AgCu4CdSn2Te4Se4 (No. 111) | DFT-PBEsol | unit-cell volume (Z = 1): 419.0 Å³